zeta-FeZn13 / r²SCAN / electric field gradient Vzz at Fe: -1.69 ×10²¹ V/m² / ηQ(Fe): 0.47